Simulation summary

## LiCl2 (P-1)
r2SCAN+rVV10 results
Cl 3p orbital occupancy per atom: 5.4
occupied Cl 3p band center relative to the valence band maximum: -1.77 eV

## rhombohedral strontium rhodium americium oxide Sr3RhAmO6 (R-3c, No. 167)
DFT (r2SCAN) results
hole effective mass along c: 38 m_0

## triclinic Rb2Zn(H2P2O7)2·2H2O (P-1, No. 2)
DFT (r2SCAN) results
electron effective mass at 11° from [011]: 0.49 m_0
electron effective mass at 17° from [11−1]: 0.51 m_0
electron effective mass at 14° from [1−10]: 0.53 m_0

## monoclinic ordered Ta0.5Nb0.5Pt (C2/m, No. 12), +2.4% biaxial strain in the (001) plane, other dimensions held
DFT (LDA) results
calculated energy band gap: 0.00 eV

## tetragonal strontium lanthanum gallium nitride SrLa2GaN (P4/mmm, No. 123)
r2SCAN+rVV10 results
Vzz(N): 1.47 ×10²¹ V/m²
(Vxx − Vyy)/Vzz at the N site: 0.00
N quadrupolar coupling constant CQ (absolute value): 0.726 MHz
highest pure quadrupole resonance frequency of nitrogen: 0.545 MHz

## monoclinic copper beryllium gallium selenide CuBeGaSe3 (Cm, No. 8)
DFT (r2SCAN) results
maximum longitudinal piezoelectric coefficient e33*: 0.21 C/m2
effective d33 along the optimum direction: 1.9 pC/N
largest shear piezoelectric strain coefficient: 3.7 pC/N
abs(dh): 0.8 pC/N
maximum longitudinal g coefficient: 20.9 mV m/N
square of the maximum thickness-mode electromechanical coupling factor: 0.3 %

## alpha-KYW2O8, (110) surface, O termination above 2 O
DFT (r2SCAN) results
height of occupied surface states above the valence-band maximum (VBM): 0.41 eV
isotropic surface stress f (tensile positive): 1.2 N/m

## monoclinic sodium yttrium neptunium selenide Na3Y2NpSe6 (C2/m, No. 12)
r2SCAN+rVV10 results
magnitude of the Np spin magnetic moment with spin-orbit coupling: 3.56 μ_B